{"compound": "Sc-Mn-Co compound Sc2Mn3Co", "space_group": "#63", "method": "r2SCAN meta-GGA", "bulk modulus [GPa]": 85}
{"compound": "Ca3LaZn8", "space_group": "P3m1", "method": "r2SCAN meta-GGA", "unscreened free-electron (Drude) plasma energy [eV]": 3.67, "lowest principal unscreened plasma frequency [eV]": 2.67, "lowest-energy plasmon [eV]": 11.46, "−ε′/ε″ (633 nm)": 0.68, "total solar absorptance of an opaque surface [%]": 32, "fraction of daylight transmitted by a 10-nm-thick film [%]": 23}
{"compound": "titanium tantalum gallium carbide (Ti4Ta2Ga3C3)", "space_group": "#15", "method": "r2SCAN meta-GGA", "Ti 3d PDOS at EF (states/eV/Ti atom)": 0.64, "Ta 5d PDOS at EF (states/eV/Ta atom)": 0.51, "Ga 4s PDOS at EF (states/eV/Ga atom)": 0.013, "Ga 4p PDOS at EF (states/eV/Ga atom)": 0.12, "C 2p PDOS at EF (states/eV/C atom)": 0.023}
{"compound": "Sc4PTe4", "space_group": "C2/m", "method": "r2SCAN meta-GGA", "average P-site bond length (6 nearest neighbors) [Å]": 2.694}
{"compound": "indium iodide (InI2)", "space_group": "#52", "method": "r2SCANh", "remark": "without LO-TO splitting", "highest-frequency Γ mode without LO–TO splitting [cm-1]": 192}
{"compound": "cesium lithium thallium bromide (CsLiTlBr3)", "space_group": "#11", "method": "r2SCAN+rVV10 shifted to the HSE06 gap", "optical absorption edge at 1 μm⁻¹ (direct transitions only) [eV]": 4.65, "computed absorption onset energy minus bandgap [eV]": 0.24, "optical absorption edge at 10 μm⁻¹ (direct transitions only) [eV]": 4.98, "α_dir(589 nm) [per μm]": 0.00, "η_max of an ideal 0.5 μm thick solar cell (direct transitions only) [%]": 0.0}
{"compound": "lithium silver iridium oxide (LiAg3Ir2O6)", "space_group": "#12", "method": "r2SCAN meta-GGA", "total solar absorptance of an opaque surface [%]": 72, "fraction of daylight transmitted by a 10-nm-thick film [%]": 51, "hyperbolic spectral bandwidth Δ(ħω) [eV]": 0.00, "mean imaginary part of the interband dielectric function from 800 to 2500 nm": 6.2}
{"compound": "Al3GaO4P4Zn4", "space_group": "#1", "method": "DFT (PBEsol)", "hole effective mass (harmonic mean over directions) [m₀]": 0.841, "isotropic shear modulus μ (Hill approximation) [GPa]": 40.34, "Hill-averaged Young's modulus [GPa]": 106.3, "maximum zone-centre vibrational frequency of the computational cell [cm-1]": 622.5, "formation energy referenced to the Pca21 phases of ZnGaPO and ZnAlPO [meV atom⁻¹]": 0.239, "Hill-averaged Poisson ratio": 0.318}
{"compound": "a-Ge32As20Se28Te20", "method": "r2SCAN+rVV10", "remark": "a learned potential made the glass; this method failed its lab check; its conductivities tend to be low", "Allen–Feldman κ at 100 K [W/m·K]": 0.137, "Allen–Feldman κ at 150 K [W/m·K]": 0.145, "Allen–Feldman κ at 200 K [W/m·K]": 0.149, "Allen–Feldman κ at 250 K [W/m·K]": 0.150, "Allen–Feldman κ at 400 K [W/m·K]": 0.152, "Allen–Feldman κ at 500 K [W/m·K]": 0.153}
{"compound": "calcium cobalt titanium oxide (Ca2CoTiO6)", "space_group": "#14", "method": "r2SCAN+U", "per-axis rms displacement of Ca atoms from equilibrium at 298 K [Å]": 0.080, "per-axis rms displacement of Co atoms from equilibrium at 298 K [Å]": 0.049, "per-axis rms displacement of Ti atoms from equilibrium at 298 K [Å]": 0.062, "per-axis rms displacement of O atoms from equilibrium at 298 K [Å]": 0.077}
{"compound": "Li2LaAlO4", "space_group": "I-42m", "method": "HSE06 hybrid DFT", "computed electronic band gap [eV]": 6.55}
{"compound": "Mn-Cu compound Mn3Cu", "space_group": "#12", "system": "(111) slab", "method": "r2SCAN meta-GGA", "E_vac − EF [eV]": 4.67}
{"compound": "Nb-Cu-Zn compound NbCu2Zn", "space_group": "#123", "method": "r2SCAN meta-GGA", "EFG tensor eigenvalue Vzz for Nb [×10²¹ V/m²]": -2.56, "Nb quadrupolar asymmetry parameter ηQ": 0.00, "magnitude of e²qQ/h at the Nb site [MHz]": 19.8, "highest-frequency Nb NQR line [MHz]": 3.30, "EFG tensor eigenvalue Vzz for Cu [×10²¹ V/m²]": -0.17, "Cu quadrupolar asymmetry parameter ηQ": 0.00}
{"compound": "titanium tin tantalum sulfide (TiSnTaS6)", "space_group": "#156", "method": "rVV10", "frequency of the lowest Γ-point optical mode (negative values denote imaginary frequencies) [cm-1]": 22.95}
{"compound": "barium iron platinum oxide (Ba2FePtO6)", "space_group": "#166", "method": "r2SCAN+U", "computed band gap including spin-orbit coupling [eV]": 0.00}
{"compound": "LaAg2BiS4", "space_group": "P2/m", "method": "r2SCAN meta-GGA", "average volume per atom [Å³ per atom]": 22.9}